Formula & Space group & Method & Result \\
\hline
Ru$_{3}$FeTi$_{4}$ & Pmmm & r²SCAN & volume of the conventional unit cell (Z = 1) 112.6 Å³ \\
Li$_{2}$NaI$_{3}$Br$_{6}$ & C2/m & GGA-PBEsol & volume of the conventional unit cell (Z = 2) 773.0 Å³; volume per atom 32.21 Å³ \\
PtSc$_{3}$N & Cmcm & r²SCAN & volume of the conventional unit cell (20 atoms) 330.6 Å³; volume per atom 16.53 Å³ \\
Y$_{3}$SbTe$_{2}$ & C2/m & r2SCAN+rVV10 & volume of the conventional unit cell 701.0 Å³; number of formula units Z 4; volume per atom 29.21 Å³ \\
InY$_{3}$K$_{4}$S$_{8}$ & R$\bar{3}$m & r2SCAN+rVV10 & volume of the conventional unit cell (hexagonal axes) 1204 Å³; number of atoms in the cell 48 \\
anti-Ruddlesden-Popper Ba4Sb2O & I4/mmm & GGA-PBEsol & volume of the conventional unit cell (Z = 2) 492.8 Å³; volume per atom 35.20 Å³ \\
Al$_{3}$Sc$_{5}$N$_{8}$ & C2/m & r²SCAN & volume of the conventional unit cell (32 atoms) 329.4 Å³ \\
cubic Rb$_{2}$S & - & SevenNet-0 (machine-learned potential) & volume of the conventional unit cell 481.7 Å³; number of formula units Z 4 \\
PtPdSe$_{4}$ & P2$_{1}$/c & rMS-RPBEl & volume of the conventional unit cell 235.7 Å³; number of atoms in the cell 12 \\
Ti$_{2}$Si$_{2}$AsSe & P4mm & r²SCAN & volume of the conventional unit cell 95.52 Å³; number of formula units Z 1; volume per atom 15.92 Å³ \\
Ni$_{3}$EuSm$_{4}$C & Pmmn & r²SCAN & volume of the conventional unit cell (Z = 2) 422.8 Å³; volume per atom 23.49 Å³ \\
NaCdAlF6 & Pnma & r²SCAN & volume of the conventional unit cell 449.3 Å³; number of atoms in the cell 36 \\
Mn$_{3}$Br$_{5}$ & P2$_{1}$/m & r2SCAN+U & volume of the conventional unit cell (16 atoms) 461.3 Å³ \\
Rh & R$\bar{3}$m & LDA & volume of the conventional unit cell (hexagonal axes, 9 atoms) 120.0 Å³ \\
ScSr$_{2}$F$_{7}$ & P2$_{1}$/c & r2SCAN+rVV10 & volume of the conventional unit cell (40 atoms) 535.6 Å³ \\
K$_{2}$Te & Cmcm & GGA-PBEsol & volume of the conventional unit cell (12 atoms) 455.1 Å³ \\